Crystal & Symmetry & Case & Functional & Remark & Result \\
\hline
monoclinic Pt₂IrBa₈ & C2/m, No. 12 & - & r2SCAN & - & volume 47.1 Å³ per atom \\
hexagonal Pt₂MgBa₃O₉ & P6₃/mmc, No. 194 & T = 600 K & r2SCAN & - & cubic forces at classical thermal displacements percent of harmonic 23; four phonon percent of heat carrying phonons scattering 16; tunnelling percent of conductivity 22 \\
triclinic VNb₄MgO₁₂ & P1, No. 1 & - & r²SCAN+U & - & elastic constant (C45) -1.2 GPa; elastic constant (C46) -1.4 GPa; elastic constant (C56) -5.2 GPa \\
film of orthorhombic ScAlN₂(010) [wurtzite (10-10)] on cubic RbGeI₃(110) & - & - & r²SCAN+rVV10 with HSE06 band edges & - & valence offset (film less substrate) -3.18 eV; conduction offset (film less substrate) 0.67 eV \\
hexagonal Sn₂Al₃PdMg₃ & P-62m, No. 189 & - & r2SCAN & - & resistivity times mean free path along worst axis 32.2 ×10⁻¹⁶ Ω m² \\
monoclinic Sn₄Au₂Pd & C2/m, No. 12 & - & r2SCAN & - & volume 23.0 Å³ per atom \\
trigonal Nb₂ZnBa₃O₉ & P-3m1, No. 164 & N_O center, 6i position, fractional coordinates 0.17, 0.83, 0.68 & HSE06 & further charges may be stable & transition level above valence band (+3/+2) 1.39 eV; transition level below conduction band (+3/+2) 2.96 eV; transition level above valence band (+2/-1) 1.79 eV; transition level below conduction band (+2/-1) 2.56 eV \\
alpha-Al₂O₃ & - & Mg_Al–V_O pair & r2SCAN & - & binding energy (positive if they attract) (Mg_Al(-1) + v_O(+2) → Mg_Al–v_O(+1)) 1.25 eV; binding energy (positive if they attract) (Mg_Al(-1) + v_O(+1) → Mg_Al–v_O(0)) 0.80 eV; binding energy (positive if they attract) (Mg_Al(-1) + v_O(0) → Mg_Al–v_O(-1)) 0.19 eV \\
ordered inverse spinel TiMg₂O₄ & - & V_Mg center, 4a (0, 0.25, 0) & HSE06 & - & transition level above valence band (+3/+2) 0.61 eV; transition level below conduction band (+3/+2) 4.62 eV; transition level above valence band (+2/+1) 1.10 eV; transition level below conduction band (+2/+1) 4.14 eV; transition level above valence band (-1/-2) 1.50 eV; transition level below conduction band (-1/-2) 3.73 eV \\
tetragonal Al₂Se₂Te & I4₁md, No. 109 & uniaxially strained by -3% along [100] & PBEsol & - & volume 27.4 Å³ per atom \\
cubic Ga₇Hf & Fm-3m, No. 225 & - & r2SCAN & - & interband ε2 (0.5 eV) 221; interband ε2 (0.75 eV) 123; interband ε2 (1 eV) 84; interband ε2 (1.25 eV) 71; interband ε2 (1.5 eV) 46; interband ε2 (2 eV) 22 \\
monoclinic PtCo₃ & C2/m, No. 12 & - & r2SCAN & - & colour CIELAB (L*) 84; colour CIELAB (a*) 1; colour CIELAB (b*) 1; colour CIELAB (C*) 2 \\
tetragonal UCs₂Se₂Br₂ & I4/mmm, No. 139 & - & r²SCAN+rVV10 & - & distance to the next valence band of its spin 0.04 eV \\
orthorhombic UEuTe₄ & Imm2, No. 44 & - & r²SCAN+rVV10 & - & states at Fermi level with spin-orbit coupling 1.05 per eV per atom \\
trigonal YPbLiF₆ & P-31c, No. 163 & - & r2SCAN & - & electron mass (in the ab plane) 1.1 m_e; electron mass (along c) 1.1 m_e \\
orthorhombic Pd₂Mg₅Ba & Immm, No. 71 & - & r2SCAN & metallic, and in good metals electrons carry most of the heat & bulk over shear modulus 2.21; longitudinal sound speed 4.05 km/s; transverse sound speed 2.15 km/s; mean sound speed 2.40 km/s; Debye temperature 248 K; minimum lattice thermal conductivity 0.56 W/(m K) \\
monoclinic AmPO₄ & P2₁/c, No. 14 & - & r2SCAN & - & effective density of valence states at 300 K 7.3e+20 per cm³; distance to the next valence band of its spin 0.00 eV; distance to the valence top of the other spin 1.89 eV \\
tetragonal MnZnMg₆O₈ & P4/mmm, No. 123 & - & HSE06 & - & sizes of the largest moments within atomic spheres (Mn) 4.15 μB \\
cubic Mo₃Ga(100) on top of orthorhombic AlGaN₂(010) [wurtzite (10-10)] & - & - & r²SCAN+rVV10 & this method failed a lab check: work of separation & work of separation 2.94 J/m² \\
luzonite-type In₀.₂₅Ga₀.₇₅P & P-43m, No. 215 & P_In center & r²SCAN with HSE06 band edges & - & transition level above valence band (+2/+1) 1.13 eV; transition level below conduction band (+2/+1) 0.92 eV; transition level above valence band (+1/0) 1.26 eV; transition level below conduction band (+1/0) 0.78 eV; transition level above valence band (0/-1) 1.89 eV; transition level below conduction band (0/-1) 0.15 eV \\
tetragonal rutile SnO₂ & - & Zn_Sn–Zn_Sn pair & HSE06 & the host may rearrange around Zn_Sn–Zn_Sn(-2) & net spin moment (charge -2) 0 μB \\
orthorhombic ordered GaTe₀.₅Se₀.₅ & Pnma, No. 62 & nanosheet, 2-layer & LDA & - & cleavage energy 0.13 J/m² \\
tetragonal Pd₄Sc₄Y₅ & I4/m, No. 87 & - & r2SCAN & - & bulk modulus 67 GPa \\
Ba2AgSn6 & P-3m1 & - & r2SCAN & - & permittivity at 633 nm (ε1) -4.1; permittivity at 633 nm (ε2) 21 \\
NiRe electrode on a-Al₂O₃ & - & - & r²SCAN with HSE06 band edges & a learned potential made the glass; doubtful & hole barrier 4.06 eV \\
SbOF3 & P-1 & (001) surface, ending in F over F and SbF & r²SCAN+rVV10 & - & outer atoms move out from slab middle (F) 0.07 Å \\
orthorhombic In₂BAl₂Sb₅ & Imm2, No. 44 & - & r2SCAN & without LO-TO splitting & highest zone-center phonon 533 cm⁻¹ \\
monoclinic Pb₂AgBr₅ & C2/c, No. 15 & - & r²SCAN+rVV10 & - & field gradient Vzz (Ag) -2.39 ×10²¹ V/m²; field gradient's asymmetry (Ag) 0.85; field gradient Vzz (Pb) 7.83 ×10²¹ V/m²; field gradient's asymmetry (Pb) 0.26 \\
hexagonal AlMg₁₄La & P-6m2, No. 187 & - & r2SCAN & - & colour CIELAB (L*) 93; colour CIELAB (a*) -1; colour CIELAB (b*) -1; colour CIELAB (C*) 1 \\
TiCr2AlC2 & P63/mmc & - & r2SCAN & - & magnetic moment 0.61 μB per atom \\
pyrite-type CdO₂ & - & - & HSE06 & - & calculated least direct gap 3.19 eV; calculated band gap with spin-orbit coupling 3.15 eV \\
monoclinic Ca₄AsSe₂I & P2/m, No. 10 & - & r²SCAN+SOC & - & valence spin splitting 0.00 meV; valence spin splitting coefficient α 0.00 eV Å; conduction spin splitting 0.00 meV; conduction spin splitting coefficient α 0.00 eV Å \\